Computed values

r²SCAN with HSE06 band edges run on beta-cadmium diphosphide, germanium substitutional on phosphorus (GeP), site 8b, x/a = 0.19, y/b = 0.71, z/c = 0.43 finished: ε(0/1+) − Ev = 0.31 eV, Ec − ε(0/1+) = 1.83 eV, ε(1-/0) − Ev = 0.79 eV, Ec − ε(1-/0) = 1.35 eV
r²SCAN with HSE06 band edges run on MgGeN2 (space group I-42d), C on N's site finished: ε(1+/3+) − Ev = 0.39 eV, Ec − ε(1+/3+) = 3.56 eV, ε(0/1+) − Ev = 0.66 eV, Ec − ε(0/1+) = 3.30 eV, ε(1-/0) − Ev = 2.06 eV, Ec − ε(1-/0) = 1.89 eV
HSE06 run on niobium trisulfide (NbS3) (space group P21/c), bromine substitutional on sulfur (BrS), site multiplicity 4, Wyckoff letter e, coordinates 0.13 0.07 0.92 finished: ε(0/1+) − Ev = 0.17 eV, Ec − ε(0/1+) = 0.93 eV, ε(1-/0) − Ev = 0.61 eV, Ec − ε(1-/0) = 0.49 eV
HSE06 run on Sr2Bi2O2S3 (space group C2/m), N on O's site finished: ε(0/3+) − Ev = 0.42 eV, Ec − ε(0/3+) = 1.66 eV, ε(1-/0) − Ev = 0.47 eV, Ec − ε(1-/0) = 1.61 eV